Simulation summary

LaAgOS (space group P4/nmm), O vacancy
functional: DD-RSH-CAM
remark: further charges may be stable; The perfect crystal gains by a distortion that a defect or a carrier set off in another calculation, so it is probably unstable at 0 K, and these numbers are for the undistorted form
trap level Et − Ev (+2/+1): 1.95 eV
trap depth Ec − Et (+2/+1): 0.86 eV